According to DFT (r2SCAN), In₂Hg₄Sr in I4/mmm, No. 139 has a unit cell volume of 369.3 Å³ and a number of formula units Z of 2.

At the vdW-DF-cx level, AlZnY₂ in Fm3̄m, No. 225 shows a volume of the conventional unit cell of 358.9 Å³, a number of atoms in the cell of 16 and a volume per atom of 22.43 Å³.

At the r2SCAN+rVV10 level, K3PmDy2Se6 in C2/m shows a volume of the unit cell (24 atoms) of 694.3 Å³ and a volume per atom of 28.93 Å³.

According to PET-MAD-S 1.6 (machine-learned potential), Mg4LaAl3 in P4/mmm has a cell volume (8 atoms) of 191.3 Å³.

At the DFT (r2SCAN) level, Sc₃C₄ in P4/mnc, No. 128 shows a volume of the unit cell (70 atoms) of 846.3 Å³.

At the SevenNet-0 (machine-learned potential) level, Ru₂SiGe in P2₁, No. 4 shows a unit cell volume of 112.6 Å³ and a number of formula units Z of 2.

At the optB88-vdW level, ZnCdHg2S4 in I-4 shows a unit cell volume of 401.1 Å³, a number of formula units Z of 2 and a volume per atom of 25.07 Å³.

According to SCAN+rVV10, GeAs₄STe₆ in P3̄m1, No. 164 has a unit cell volume of 316.8 Å³ and a number of formula units Z of 1.

At the AM05 level, PbPd₃ in R3̄m, No. 166 shows a volume of the unit cell (hexagonal axes, Z = 3) of 198.1 Å³.

At the DFT (r2SCAN) level, Ga₁₂Co₆Sr in R3̄m, No. 166 shows a volume of the unit cell (hexagonal axes, Z = 3) of 867.5 Å³ and a volume per atom of 15.22 Å³.

According to r2SCAN+D3(BJ), Zr2Ta2Se7Te in Pm has a volume of the unit cell (12 atoms) of 292.3 Å³.

At the DFT (r2SCAN) level, Al₄Ag₂Ti₃ in Cmmm, No. 65 shows a cell volume (36 atoms) of 583.6 Å³.

At the DFT-PBE level, Ga₄In₅Mn₄La₁₁ in Cmmm, No. 65 shows a unit cell volume (48 atoms) of 1288 Å³.

According to hybrid DFT (HSE06), SnAu₂Sr in R3̄m, No. 166 has a conventional cell volume (hexagonal axes) of 310.6 Å³, a number of formula units Z of 3 and a volume per atom of 25.88 Å³.

At the DFT (r2SCAN) level, hcp Li in P6₃/mmc, No. 194 shows a cell volume V of 41.98 Å³ and a number of atoms in the cell of 2.

According to DFT (r2SCAN), TiNiCuZn in F-43m has a volume of the unit cell of 202.8 Å³, a number of atoms in the cell of 16 and a volume per atom of 12.68 Å³.